{"formula": "DyFeC2", "sg": "Amm2", "xc": "r²SCAN", "net moment without 4f moments [μB per formula unit]": 0.00}
{"formula": "Dy₂Fe₁₄Al₃", "sg": "R3̄m, no. 166", "xc": "r²SCAN", "net moment without 4f moments [μB per formula unit]": 34.02, "magnetisation without 4f moments [T]": 1.48, "spin polarisation at Fermi level percent without 4f moments": -58}